Calculated properties

- zinc-blende SiGe, pair made of a Sb substitutional on Si and a P substitutional on Ge, alloy with ordered site occupancy: HSE pair binding energy (energy released on pairing) for P_Ge^{+} + Sb_Si^{+} + e⁻ -> (P_Ge-Sb_Si)^{+} -0.01 eV, pair binding energy (energy released on pairing) for P_Ge^{+} + Sb_Si^{+} + 2 e⁻ -> (P_Ge-Sb_Si)^{0} 0.48 eV